Simulation summary

compound; space group; method; result
Rh2CeNa3Se6; C2/m; DFT-r2SCAN; normalized first moment of the occupied Se 4p projected density of states about EF -3.56 eV
GaCs3Te4; Imm2; r2SCAN+rVV10; "normalized first moment of the occupied Te 5s projected density of states about EF -10.16 eV; Te 5p orbital occupancy per atom 4.7; normalized first moment of the occupied Te 5p projected density of states about EF -1.38 eV"
La2CuMnS5; Cmc21; DFT-r2SCAN; "normalized first moment of the occupied Mn 3d projected density of states about EF -3.35 eV; S 3p orbital occupancy per atom 4.8; normalized first moment of the occupied S 3p projected density of states about EF -3.07 eV"
GaNi4Ca2As3; P-4m2; DFT-r2SCAN; "normalized first moment of the occupied As 4s projected density of states about EF -11.89 eV; As 4p orbital occupancy per atom 4.1; normalized first moment of the occupied As 4p projected density of states about EF -4.13 eV"
La2InBi; Cmcm; r2SCAN+rVV10; "normalized first moment of the occupied In 5p projected density of states about EF -1.23 eV; Bi 6s orbital occupancy per atom 1.6; normalized first moment of the occupied Bi 6s projected density of states about EF -10.52 eV; Bi 6p orbital occupancy per atom 3.7; normalized first moment of the occupied Bi 6p projected density of states about EF -2.03 eV"
Y6Ge2SbSe3; C2/m; r2SCAN+rVV10; "normalized first moment of the occupied Sb 5s projected density of states about EF -9.79 eV; Sb 5p orbital occupancy per atom 3.9; normalized first moment of the occupied Sb 5p projected density of states about EF -2.76 eV; Se 4p orbital occupancy per atom 4.7; normalized first moment of the occupied Se 4p projected density of states about EF -4.54 eV"
PaHg2Br5; I4/mmm; r2SCAN+rVV10; normalized first moment of the occupied Br 4p projected density of states about EF -3.41 eV
Sn5SbTe4; I4/m; r2SCAN+rVV10; "normalized first moment of the occupied Sb 5p projected density of states about EF -2.77 eV; Te 5s orbital occupancy per atom 1.8; normalized first moment of the occupied Te 5s projected density of states about EF -11.44 eV; Te 5p orbital occupancy per atom 4.3; normalized first moment of the occupied Te 5p projected density of states about EF -2.98 eV"
BiLa4AsTe2; P2/m; r2SCAN+rVV10; "normalized first moment of the occupied Bi 6p projected density of states about EF -2.30 eV; As 4s orbital occupancy per atom 1.5; normalized first moment of the occupied As 4s projected density of states about EF -10.60 eV; As 4p orbital occupancy per atom 3.8; normalized first moment of the occupied As 4p projected density of states about EF -2.63 eV; Te 5s orbital occupancy per atom 1.6"
Ni4La2GeP3; P4mm; DFT-r2SCAN; "normalized first moment of the occupied Ge 4s projected density of states about EF -9.13 eV; Ge 4p orbital occupancy per atom 2.9; normalized first moment of the occupied Ge 4p projected density of states about EF -3.50 eV; P 3p orbital occupancy per atom 3.7; normalized first moment of the occupied P 3p projected density of states about EF -4.46 eV"
UAgNaS3; P21/m; DFT-r2SCAN; normalized first moment of the occupied S 3p projected density of states about EF -3.36 eV
C18H12CuS12; P-1; r2SCAN+rVV10; normalized first moment of the occupied S 3p projected density of states about EF -4.81 eV
Ta2MnHg2Se6; C2/m; r2SCAN+rVV10; normalized first moment of the occupied Se 4p projected density of states about EF -3.48 eV
Y3GeC; Pnma; DFT-r2SCAN; normalized first moment of the occupied C 2p projected density of states about EF -2.03 eV
AgCu2SiSe4; I-42m; DFT-r2SCAN; normalized first moment of the occupied Se 4p projected density of states about EF -3.39 eV
ZrTeSeS; P21/m; r2SCAN+rVV10; "normalized first moment of the occupied Se 4p projected density of states about EF -3.45 eV; S 3p orbital occupancy per atom 4.7; normalized first moment of the occupied S 3p projected density of states about EF -3.39 eV"
MnKP2Se7; P1; r2SCAN+rVV10; normalized first moment of the occupied Se 4p projected density of states about EF -2.97 eV
AlAg2Te3; Cc; r2SCAN+rVV10; normalized first moment of the occupied Te 5p projected density of states about EF -2.52 eV
Cu3LaP2; C2/m; DFT-r2SCAN; normalized first moment of the occupied P 3p projected density of states about EF -3.91 eV
AmFrTe4; P4/nbm; r2SCAN+rVV10; normalized first moment of the occupied Te 5p projected density of states about EF -2.28 eV
NiCu2PSe4; P1; DFT-r2SCAN; normalized first moment of the occupied Se 4p projected density of states about EF -4.49 eV
TaCoKS3; P21/m; DFT-r2SCAN; normalized first moment of the occupied S 3p projected density of states about EF -4.52 eV
SnIn4MnS8; R3m; DFT-r2SCAN; "normalized first moment of the occupied Sn 5s projected density of states about EF -6.19 eV; Sn 5p orbital occupancy per atom 1.7; S 3p orbital occupancy per atom 4.7; normalized first moment of the occupied S 3p projected density of states about EF -3.82 eV"
La4PS3; Pm-3m; r2SCAN+rVV10; normalized first moment of the occupied S 3p projected density of states about EF -4.56 eV
La4Sb2PTe; P2/m; r2SCAN+rVV10; normalized first moment of the occupied Te 5p projected density of states about EF -3.78 eV
U3AgCs2S8; Cm; r2SCAN+rVV10; "normalized first moment of the occupied U 5f projected density of states about EF -1.20 eV; S 3p orbital occupancy per atom 4.5; normalized first moment of the occupied S 3p projected density of states about EF -2.90 eV"
InPd4Se8; F-43m; DFT-r2SCAN; normalized first moment of the occupied Se 4p projected density of states about EF -3.54 eV
SnCu3Se2S2; C2; DFT-r2SCAN; "normalized first moment of the occupied Se 4p projected density of states about EF -3.42 eV; S 3p orbital occupancy per atom 4.8; normalized first moment of the occupied S 3p projected density of states about EF -3.99 eV"
Mo2NbFeSe8; Pmm2; r2SCAN+rVV10; normalized first moment of the occupied Se 4p projected density of states about EF -3.52 eV
Bi2CdAm; I4/mmm; r2SCAN+rVV10; "normalized first moment of the occupied Bi 6s projected density of states about EF -11.13 eV; Bi 6p orbital occupancy per atom 3.4; normalized first moment of the occupied Bi 6p projected density of states about EF -2.76 eV"
SnTe2Se; Cmcm; r2SCAN+rVV10; "normalized first moment of the occupied Te 5p projected density of states about EF -3.08 eV; Se 4p orbital occupancy per atom 4.5; normalized first moment of the occupied Se 4p projected density of states about EF -3.01 eV"
SnHg2S; P21/m; r2SCAN+rVV10; normalized first moment of the occupied S 3p projected density of states about EF -3.67 eV